Calculated properties

Compound, Space group, Functional, Result
ScTi2AlC, #123, r2SCAN, principal EFG component V_zz at the C site 0.61 ×10²¹ V/m²; EFG asymmetry parameter η at the C site 0.00
C16H13BrN2O2, #2, r2SCAN+rVV10, principal EFG component V_zz at the Br site 73.8 ×10²¹ V/m²; EFG asymmetry parameter η at the Br site 0.10; absolute value of eQV_zz/h at the bromine nucleus 551 MHz; Br NQR frequency ν_NQR (highest line) 276 MHz
diaspore-type ScO(OH), -, r2SCAN, principal EFG component V_zz at the Sc site 2.05 ×10²¹ V/m²; EFG asymmetry parameter η at the Sc site 0.87; absolute value of eQV_zz/h at the scandium nucleus 10.9 MHz; Sc NQR frequency ν_NQR (highest line) 2.14 MHz; principal EFG component V_zz at the H site 3.42 ×10²¹ V/m²; EFG asymmetry parameter η at the H site 0.01
KP2TeO8, #147, r2SCAN, principal EFG component V_zz at the Te site 0.82 ×10²¹ V/m²; EFG asymmetry parameter η at the Te site 0.00
MnRh6Zn5, #65, r2SCAN, principal EFG component V_zz at the Mn site -0.15 ×10²¹ V/m²; EFG asymmetry parameter η at the Mn site 0.77; absolute value of eQV_zz/h at the manganese nucleus 1.20 MHz; Mn NQR frequency ν_NQR (highest line) 0.330 MHz
CaCr2HfO6, #146, r2SCAN+U, principal EFG component V_zz at the Ca site 4.00 ×10²¹ V/m²; EFG asymmetry parameter η at the Ca site 0.00; absolute value of eQV_zz/h at the calcium nucleus 3.94 MHz; Ca NQR frequency ν_NQR (highest line) 0.845 MHz; principal EFG component V_zz at the Hf site 23.4 ×10²¹ V/m²; EFG asymmetry parameter η at the Hf site 0.00
Cu2AuZn5, Fmmm, r2SCAN, principal EFG component V_zz at the Cu site 1.18 ×10²¹ V/m²; EFG asymmetry parameter η at the Cu site 0.88; absolute value of eQV_zz/h at the copper nucleus 6.26 MHz; Cu NQR frequency ν_NQR (highest line) 3.51 MHz
Ag8InSn2, #12, r2SCAN, principal EFG component V_zz at the In site 16.9 ×10²¹ V/m²; EFG asymmetry parameter η at the In site 0.87; absolute value of eQV_zz/h at the indium nucleus 315 MHz; In NQR frequency ν_NQR (highest line) 49.2 MHz; principal EFG component V_zz at the Sn site 19.3 ×10²¹ V/m²; EFG asymmetry parameter η at the Sn site 0.16